First-principles data

Crystal; Symmetry; Functional; Lowest optical phonon at the zone centre (negative if imaginary) [cm⁻¹]; Mean linear thermal expansion coefficient at 300 K [10⁻⁶/K]; Mean Grüneisen parameter at 300 K; Heat capacity at constant pressure at 300 K [J/(mol K)]; Entropy at 298.15 K [J/(mol K)]
tetragonal copper cadmium germanium selenide (Cu2CdGeSe4); -; r²SCAN; 47.82; 8.541; 0.966; 191.76; 310.32
ordered Sn₀.₂₅Si₀.₇₅; P2/m, monoclinic; r²SCAN; 54.77; 4.277; 0.652; 21.30; 24.30